r2SCAN predicts that LiCuMgSiS4 in I-4 has a unit-cell volume (Z = 2) of 310.9 Å³.
PBEsol gives MgCu4Sn-type Ni₄LaMg a unit cell volume (Z = 4) of 346.9 Å³.